Calculated properties

Calculations on tetragonal Ag3PS4 [#121] with PET-OMat-S (machine-learned potential) yield a C44 of 18.59 GPa, a Poisson's ratio (Voigt–Reuss–Hill average) of 0.373, a longitudinal acoustic velocity (polycrystalline average) of 3.990 km s⁻¹, a polycrystalline shear wave velocity of 1.795 km s⁻¹ and a Debye temperature from elastic wave velocities of 214.6 K.
Calculations on monoclinic Sr5Si2N6 [#15] (T = 300 K) with r2SCAN yield a κ_L,a of 1.9 W/(m·K), a κ_L,b of 1.5 W/(m·K) and a lattice part of the thermal conductivity along c of 1.5 W/(m·K).
With r2SCAN, we obtain for rhombohedral GaRh2La [#166] an interband contribution to ε_2 at 0.5 eV of 36, an interband contribution to ε_2 at 0.75 eV of 45, an interband contribution to ε_2 at 1 eV of 36, an interband contribution to ε_2 at 1.25 eV of 33, an interband contribution to ε_2 at 1.5 eV of 29 and an interband contribution to ε_2 at 2 eV of 23.
With r2SCAN, we obtain for Zn2GeO4 [I-42d] a computed VBM–CBM gap of 2.57 eV. In experiments on Zn2GeO4 (R-3), the band gap is 4.68 eV.
Calculations on orthorhombic MgBiBa2S5 [#36] with r2SCAN+rVV10 (remark: metallic, and in good metals electrons carry most of the heat) yield a K/G of 2.32, a speed of sound (longitudinal) of 3.88 km s⁻¹, a shear wave velocity of 2.03 km s⁻¹, a Debye-averaged speed of sound of 2.27 km s⁻¹, a T_Debye of 227 K and a κ_ph,min of 0.50 W/(m·K).
With r2SCAN, we obtain for cubic MoTa2Nb [#216] a ρ of 13.22 g/cm³, a mean NN distance of 2.822 angstrom, an a-axis length of 6.517 angstrom and an average distance from the Ta site to its 8 nearest neighbors of 2.822 angstrom.
Calculations on Fe6AlGe [P4/mmm] with PBEsol yield a current-weighted electron mean free path at 300 K of 23 nm and a net majority-spin polarisation of the electric current of 40 %.
Calculations on orthorhombic CrCeB4 [#55] with r2SCAN (remark: metallic, and in good metals electrons carry most of the heat) yield a K/G of 1.01, a speed of sound (longitudinal) of 8.51 km s⁻¹, a shear wave velocity of 5.56 km s⁻¹, a Debye-averaged speed of sound of 6.09 km s⁻¹, a T_Debye of 835 K and a κ_ph,min of 2.3 W/(m·K).
Calculations on D022 Pd3Nb with LDA yield a net spin moment of 0.00 μ_B/atom.
With r2SCAN, we obtain for hexagonal PbCsSb [#186] (remark: without LO-TO splitting) a maximum zone-center phonon frequency (no LO-TO splitting) of 141 cm⁻¹.
Calculations on trigonal Zn8NbMn3 [#156] with PBEsol yield an electronic density of states near the Fermi level (within about 0.4 eV) of 0.543 states/eV per atom, a spin polarization near E_F of -46.15 % and a largest atomic spin magnetic moment of 3.514 μB.
Calculations on half-Heusler SnPdTi with HSE06 + spin-orbit coupling yield a S_undoped(600 K) of -149 μV K⁻¹ and a S_undoped(900 K) of -80 μV K⁻¹.